Task: estimate the revPBE result for hexagonal TiO$_{2}$ in P6$_{2}$22.
Answer: conventional cell volume 184.5 Å³ and number of formula units Z 3

Task: estimate the PBE0 result for Al3Ga2As5 in Imm2.
Answer: cell volume V (20 atoms) 458.0 Å³ and volume per atom 22.90 Å³

Task: estimate the GGA-PBEsol result for rhombohedral Hf$_{2}$Ta$_{3}$N$_{5}$ in R$\bar{3}$m.
Answer: volume of the unit cell (hexagonal axes, Z = 3) 323.7 Å³ and volume per atom 10.79 Å³

Q: What does r²SCAN give for orthorhombic V$_{2}$SiO$_{4}$ in Cmmm?
A: The unit cell volume is 146.2 Å³, the number of atoms in the cell is 14 and the volume per atom is 10.44 Å³.

Q: What does HSE06 give for MoW6Al in R-3m?
A: The conventional cell volume (hexagonal axes, Z = 3) is 374.4 Å³.

Q: What does rVV10 give for trigonal SnPtSSe$_{3}$ in P3m1?
A: The unit-cell volume (6 atoms) is 141.1 Å³.

Q: What does r²SCAN give for rhombohedral Mn$_{3}$Co$_{3}$Ga$_{2}$ in R3m?
A: The unit cell volume (hexagonal axes, 24 atoms) is 291.4 Å³.

Task: estimate the GGA-PBEsol result for Mg2TaS3 in P-3m1.
Answer: unit-cell volume 97.92 Å³ and number of formula units Z 1